- Ca4CN4 (Pnma), N_i center: r2SCAN with HSE06 band edges zero-phonon line (ZPL) for hole capture at q = -1 1.77 eV, Franck–Condon relaxation energy on hole trapping by the -1 charge state 0.85 eV, average phonon energy for hole capture in charge state -1 70 meV, lower-bound estimate of the Huang–Rhys parameter S for hole trapping in charge state -1 12.2, classical nonradiative hole-trapping barrier (defect charge -1 before capture) 0.25 eV, emission peak energy for radiative hole capture in charge state -1 0.92 eV
- CuLi2NaBr4 (I-42m), V_Br center: r2SCAN+rVV10 with HSE06 band edges (remark: further charges may be stable) zero-phonon line (ZPL) for hole capture at q = -1 2.56 eV, emission peak energy for radiative hole capture in charge state -1 1.50 eV
- VTa9O25 (I-4), Fe_Ta center, 8g site at (0.12, 0.68, 1.0): r2SCAN with HSE06 band edges (remark: further charges may be stable) no-phonon line energy for electron trapping by the defect in charge state -1 2.49 eV, Franck-Condon shift dFC for capture of an electron by a center of charge -1 1.16 eV, average phonon energy for electron capture in charge state -1 95 meV, lower limit on the Huang–Rhys factor for electron capture by a center of charge -1 12.2, classical electron capture barrier for charge state -1 0.38 eV, luminescence peak if a centre of charge -1 captures an electron radiatively 1.33 eV
- Li3NaSiO4 (I4_1/a), Na_Li center, frac. coords [0.03, 0.09, 0.56], Wyckoff symbol 16f: r2SCAN with HSE06 band edges no-phonon line energy for electron trapping by the defect in charge state +1 5.37 eV, Franck-Condon shift dFC for capture of an electron by a center of charge +1 1.55 eV, average phonon energy for electron capture in charge state +1 75 meV, lower limit on the Huang–Rhys factor for electron capture by a center of charge +1 20.6, classical electron capture barrier for charge state +1 2.37 eV, luminescence peak if a centre of charge +1 captures an electron radiatively 3.83 eV
- PdGeS3 (C2/m), N on S's site, site 4i at 0.13 0 0.97: r2SCAN+rVV10 with HSE06 band edges no-phonon line energy for electron trapping by the defect in charge state 0 1.28 eV, Franck-Condon shift dFC for capture of an electron by a center of charge 0 0.35 eV, average phonon energy for electron capture in charge state 0 38 meV, lower limit on the Huang–Rhys factor for electron capture by a center of charge 0 9.2, classical electron capture barrier for charge state 0 0.62 eV, luminescence peak if a centre of charge 0 captures an electron radiatively 0.93 eV
- Li2SnSe3 (Cc), interstitial Se: r2SCAN+rVV10 with HSE06 band edges no-phonon line energy for electron trapping by the defect in charge state +1 1.43 eV, Franck-Condon shift dFC for capture of an electron by a center of charge +1 0.78 eV, average phonon energy for electron capture in charge state +1 18 meV, classical electron capture barrier for charge state +1 0.14 eV, luminescence peak if a centre of charge +1 captures an electron radiatively 0.65 eV, photoluminescence linewidth at 300 K for recombination of a conduction-band electron with the defect in charge state +1 0.48 eV
- Sc2S3 (discandium trisulfide) (C2/m), P_S center, on the 8j site with fractional coordinates 0.25, 0.34, 0.76: r2SCAN with HSE06 band edges no-phonon line energy for electron trapping by the defect in charge state 0 1.18 eV, Franck-Condon shift dFC for capture of an electron by a center of charge 0 0.49 eV, average phonon energy for electron capture in charge state 0 34 meV, lower limit on the Huang–Rhys factor for electron capture by a center of charge 0 14.3, classical electron capture barrier for charge state 0 0.24 eV, luminescence peak if a centre of charge 0 captures an electron radiatively 0.68 eV
- Ge3O4 (P4_2/mbc), F_O center, 8g site at (0.33, 0.83, 0.25): r2SCAN with HSE06 band edges zero-phonon line (ZPL) for hole capture at q = -1 1.63 eV, Franck–Condon relaxation energy on hole trapping by the -1 charge state 1.22 eV, average phonon energy for hole capture in charge state -1 40 meV, classical nonradiative hole-trapping barrier (defect charge -1 before capture) 0.03 eV
- AlTaO4 (aluminum orthotantalate) (C2/m), Al_Ta center: r2SCAN with HSE06 band edges no-phonon line energy for electron trapping by the defect in charge state -1 3.08 eV, Franck-Condon shift dFC for capture of an electron by a center of charge -1 1.35 eV, average phonon energy for electron capture in charge state -1 67 meV, lower limit on the Huang–Rhys factor for electron capture by a center of charge -1 20.2, classical electron capture barrier for charge state -1 0.56 eV, luminescence peak if a centre of charge -1 captures an electron radiatively 1.73 eV
- xenotime YPO4 (I41/amd), Zr on Y's site: r2SCAN with HSE06 band edges zero-phonon line (ZPL) for hole capture at q = 0 5.18 eV, Franck–Condon relaxation energy on hole trapping by the 0 charge state 0.93 eV, average phonon energy for hole capture in charge state 0 94 meV, lower-bound estimate of the Huang–Rhys parameter S for hole trapping in charge state 0 9.9, classical nonradiative hole-trapping barrier (defect charge 0 before capture) 4.86 eV, emission peak energy for radiative hole capture in charge state 0 4.25 eV
- Zr2ON2 (P1), O vacancy, site 1a at 0.52 0.06 0.84: r2SCAN with HSE06 band edges (remark: further charges may be stable) zero-phonon line (ZPL) for hole capture at q = +1 1.54 eV, Franck–Condon relaxation energy on hole trapping by the +1 charge state 0.66 eV, average phonon energy for hole capture in charge state +1 49 meV, lower-bound estimate of the Huang–Rhys parameter S for hole trapping in charge state +1 13.4, classical nonradiative hole-trapping barrier (defect charge +1 before capture) 0.29 eV, emission peak energy for radiative hole capture in charge state +1 0.88 eV
- MgGe2O5 (P-1), Al on Ge's site, site 1b at 0 0 0.5: r2SCAN with HSE06 band edges (remark: further charges may be stable) no-phonon line energy for electron trapping by the defect in charge state 0 3.02 eV, Franck-Condon shift dFC for capture of an electron by a center of charge 0 1.23 eV, average phonon energy for electron capture in charge state 0 65 meV, lower limit on the Huang–Rhys factor for electron capture by a center of charge 0 18.9, classical electron capture barrier for charge state 0 0.65 eV, luminescence peak if a centre of charge 0 captures an electron radiatively 1.79 eV
- La4Si2O7Se3 (I41/amd), Se on O's site, site 8e at 0 0.25 0.14: r2SCAN with HSE06 band edges zero-phonon line (ZPL) for hole capture at q = -2 2.65 eV, Franck–Condon relaxation energy on hole trapping by the -2 charge state 1.17 eV, average phonon energy for hole capture in charge state -2 58 meV, lower-bound estimate of the Huang–Rhys parameter S for hole trapping in charge state -2 20.3, classical nonradiative hole-trapping barrier (defect charge -2 before capture) 0.46 eV, emission peak energy for radiative hole capture in charge state -2 1.48 eV
- tetragonal barium yttrium tantalate, V_Ba center: r2SCAN with HSE06 band edges (remark: further charges may be stable) no-phonon line energy for electron trapping by the defect in charge state -1 4.15 eV, Franck-Condon shift dFC for capture of an electron by a center of charge -1 1.23 eV, average phonon energy for electron capture in charge state -1 52 meV, lower limit on the Huang–Rhys factor for electron capture by a center of charge -1 23.6, classical electron capture barrier for charge state -1 1.74 eV, luminescence peak if a centre of charge -1 captures an electron radiatively 2.93 eV
- LaSeF (P63/mmc), interstitial F: r2SCAN with HSE06 band edges no-phonon line energy for electron trapping by the defect in charge state 0 1.71 eV, Franck-Condon shift dFC for capture of an electron by a center of charge 0 0.72 eV, average phonon energy for electron capture in charge state 0 37 meV, lower limit on the Huang–Rhys factor for electron capture by a center of charge 0 19.4, classical electron capture barrier for charge state 0 0.34 eV, luminescence peak if a centre of charge 0 captures an electron radiatively 0.99 eV
- La2Si2O7 (C2/m), Eu on La's site: r2SCAN with HSE06 band edges zero-phonon line (ZPL) for hole capture at q = -1 3.82 eV, Franck–Condon relaxation energy on hole trapping by the -1 charge state 1.09 eV, average phonon energy for hole capture in charge state -1 58 meV, lower-bound estimate of the Huang–Rhys parameter S for hole trapping in charge state -1 18.8, classical nonradiative hole-trapping barrier (defect charge -1 before capture) 1.70 eV, emission peak energy for radiative hole capture in charge state -1 2.73 eV